Calculated properties

formula	symmetry	theory	remark	result
Hf₄AuHgC₂	P-6m2, #187	PBEsol	-	unit cell volume (8 atoms) 130.9 Å³
ScPt₂Zn	P4/mmm, #123	MACE-MPA-0 (machine-learned potential)	-	unit-cell volume 64.30 Å³; number of atoms in the cell 4; volume per atom 16.07 Å³
RhPt₃Zn₄	P4/mmm, #123	PET-OMat-S (machine-learned potential)	-	unit-cell volume (Z = 1) 114.8 Å³; volume per atom 14.35 Å³
Mn2HgSn	Pmmm	PBE	-	cell volume V 72.13 Å³; number of atoms in the cell 4
GdFeNi₄	Cmmm, #65	r2SCAN	-	unit cell volume (12 atoms) 165.0 Å³
RbLi2F3	Immm	BLYP	-	cell volume (Z = 2) 158.0 Å³
BiCu3S3	P212121	PBEsol	it relaxed far from the starting structure	unit-cell volume (28 atoms) 493.6 Å³
SiH₄	I-43m, #217	LDA	-	cell volume 105.9 Å³; number of formula units Z 2
LuTh₂Si₆	P6/mmm, #191	r2SCAN	-	unit cell volume (9 atoms) 177.5 Å³
In5Al3As5Sb3	R3m	PET-OMAD-S (machine-learned potential)	-	volume of the unit cell (hexagonal axes) 1362 Å³; number of formula units Z 3; volume per atom 28.38 Å³
Bi	C2/m, #12	PBE	-	unit cell volume (4 atoms) 138.8 Å³
hexagonal La₂O₃	-	PET-OMAD-S (machine-learned potential)	doubtful: it relaxed to a cell whose proportions differ from the given one's by over 8%	unit-cell volume 79.20 Å³; number of atoms in the cell 5
PCl₂Br	P1, #1	r2SCAN+D3(BJ)	-	unit cell volume (4 atoms) 124.6 Å³
Li₃Ti₂V₃O₁₀	P1, #1	r2SCAN+U	-	volume of the unit cell 182.5 Å³; number of atoms in the cell 18; volume per atom 10.14 Å³
Sc₃GaO	P6₃/mmc, #194	PBEsol	-	cell volume 161.5 Å³; number of formula units Z 2
Mn₂AsPSe₈	P-1, #2	LDA	-	conventional cell volume (12 atoms) 243.5 Å³
InAlTe2	I-42d	r2SCAN+rVV10	-	volume of the unit cell 525.8 Å³; number of atoms in the cell 16; volume per atom 32.86 Å³
Ti2Ru3PtAl2	P4/mmm	LDA	-	unit-cell volume 109.0 Å³; number of formula units Z 1
WAu5ZnPd	Fmm2	r2SCAN	-	unit-cell volume 529.7 Å³; number of formula units Z 4
Ni₅Te	C2/m, #12	r2SCAN	-	cell volume V (Z = 2) 143.0 Å³
MgZrNi₄	F-43m, #216	vdW-DF-C09	-	unit-cell volume 309.6 Å³; number of formula units Z 4
NaHF2	Pnnm	LDA	-	cell volume V (Z = 2) 82.01 Å³; volume per atom 10.25 Å³
HgBe₇S₆Se₂	P3m1, #156	PET-OMat-S (machine-learned potential)	-	volume of the unit cell 263.5 Å³; number of atoms in the cell 16
GaAlAsSb	R3m, #160	PBE	-	cell volume V (hexagonal axes, 12 atoms) 324.5 Å³
LaCuSi	P6₃/mmc, #194	PET-MAD-S 1.6 (machine-learned potential)	-	unit cell volume 128.9 Å³; number of atoms in the cell 6; volume per atom 21.48 Å³
Au₂CdSiSe₃Te	Cm, #8	PBEsol+U	-	conventional cell volume (16 atoms) 410.1 Å³
CaThF₆	I2₁3, #199	r2SCAN	-	unit cell volume (Z = 8) 919.0 Å³
ZrVC₂	P4/mmm, #123	PET-OMat-S (machine-learned potential)	-	unit-cell volume (4 atoms) 44.47 Å³
HfPtPdZn	I-4m2	PBEsol	-	volume of the unit cell 124.5 Å³; number of formula units Z 2; volume per atom 15.56 Å³
W₂S₃Se	P-3m1, #164	PBE+D3(BJ)	-	unit cell volume 216.0 Å³; number of formula units Z 2; volume per atom 18.00 Å³
MgTiZnGa	Pmmm, #47	r2SCAN	-	cell volume (Z = 1) 64.04 Å³; volume per atom 16.01 Å³
BaSr₃AsSe₂I	Pm, #6	PET-OMat-S+D3(BJ) (machine-learned potential)	-	cell volume V 268.8 Å³; number of atoms in the cell 8